DFT results

Task: estimate the PBEsol result for Ga3BN2P2 (space group P3m1).
Answer: cell volume 108.1 Å³ and number of atoms in the cell 8

Task: estimate the PBEsol result for Ba5P4 (space group Cmce).
Answer: cell volume (Z = 4) 1126 Å³

Task: estimate the rev-vdW-DF2 result for PbSe (space group Cmcm).
Answer: cell volume (8 atoms) 230.2 Å³

Q: What does r2SCAN+D3(BJ)-ATM+SOC give for Zr4CN2 (space group I-4m2)?
A: The cell volume (14 atoms) is 197.6 Å³.

Q: What does MS2 give for alpha-CdSO4 (space group Pmn21)?
A: The cell volume is 147.2 Å³ and the number of atoms in the cell is 12.

Q: What does revPBE give for TaZn2 (space group Fd-3m)?
A: The cell volume (Z = 8) is 365.6 Å³ and the volume per atom is 15.23 Å³.

Q: What does r2SCAN+rVV10 give for NbICl3 (space group Immm)?
A: The cell volume (20 atoms) is 567.0 Å³.

Q: What does HSE06 give for chalcopyrite AgInS2?
A: The cell volume is 397.0 Å³ and the number of formula units Z is 4.

Q: What does GFN1-xTB (tight binding) give for GaAl3As2P2 (space group Pm)?
A: The cell volume (8 atoms) is 174.2 Å³ and the volume per atom is 21.77 Å³.

Q: What does r2SCAN+rVV10 give for InSn2Se3 (space group Immm)?
A: The cell volume (12 atoms) is 314.0 Å³.

Q: What does r²SCAN give for CaMgSc8Cd2Zn4 (space group P2/m)?
A: The cell volume (Z = 1) is 340.0 Å³.

Q: What does r²SCAN give for LiTaO2F2 (space group Cmmm)?
A: The cell volume is 134.8 Å³, the number of atoms in the cell is 12 and the volume per atom is 11.23 Å³.

Q: What does r²SCAN give for Ba3MgO4 (space group P-6m2)?
A: The cell volume (8 atoms) is 153.4 Å³.

Q: What does r²SCAN give for hexagonal ZrO?
A: The cell volume (Z = 3) is 77.21 Å³.

Q: What does r²SCAN give for Li2ZnB2O5 (space group Cm)?
A: The cell volume (20 atoms) is 199.6 Å³.

Task: estimate the CHGNet 0.3.0 (machine-learned potential) result for CsCl-type CaCd.
Answer: cell volume 57.67 Å³ and number of formula units Z 1